Calculated properties

Task: estimate the r²SCAN result for the (10-10) surface of ScNi5 (P6/mmm) (ending in ScNi over Ni).
Answer: work function 3.77 eV

Q: What does r²SCAN give for Pt₃Th(111) (Pm3̄m)?
A: The work function is 4.12 eV.